Q: What does LDA give for rock-salt indium arsenide?
A: The unit cell volume (8 atoms) is 177.1 Å³.

Q: What does r2SCAN give for BiScO₃ (bismuth scandate) (space group No. 15)?
A: The cell volume (40 atoms) is 550.8 Å³.